Ni3CdBiS2 [R-3m], pair: Bi Cd
functional: PET-OMATPES, in a cluster expansion on structures that the potential relaxed and DFT didn't
disordering temperature by a learned potential's cluster expansion: 597 K
temperature of full disorder by a learned potential's cluster expansion: 3954 K
share of antisites at 1000 K by a learned potential's cluster expansion: 31 %
ordering energy by a learned potential's cluster expansion: 10 meV per atom

Mg₄SrZn [Cmcm, #63], pair: Mg Zn
functional: PET-MAD, in a cluster expansion on structures that the potential relaxed and DFT didn't
remark: for two elements that lie mostly apart
disordering temperature by a learned potential's cluster expansion: 1590 K